Simulation summary

With PBEsol+DMFT, we obtain for Ge2 Hf1 V2 Zr1 (space group P4mm) an electronic heat capacity coefficient γ of 7.014 mJ/(mol K²).
With r2SCAN meta-GGA, we obtain for Cu1 Pd1 Zn6 (space group R3̄m) an energy above hull of 65 meV/atom, a cohesive energy of 2.28 eV/atom, a states at Fermi level of 0.22 per eV per atom, an unenhanced Sommerfeld coefficient of 4.08 mJ/(mol K²) and a density of 8.62 g/cm³.